According to r²SCAN shifted to the HSE06 gap, VCsO3 in #57 has a lowest photon energy with direct absorption coefficient α_dir ≥ 1 μm⁻¹ of 4.76 eV, a calculated optical absorption onset relative to Eg of 0.05 eV, a lowest photon energy with direct absorption coefficient α_dir ≥ 10 μm⁻¹ of 4.88 eV, an absorption coefficient at 589 nm from direct transitions of 0.00 per μm and a photovoltaic efficiency limit of a 0.5 μm film from direct optical transitions of 0.0 %.